Calculated properties

According to DFT-r2SCAN, Ba2PdCu in P6_3/mmc (spin-orbit: if heavy) has a resistivity at 300 K of a square wire 8 nm wide in r2SCAN, with any correction for spin-orbit coupling of 45.1 μΩ cm.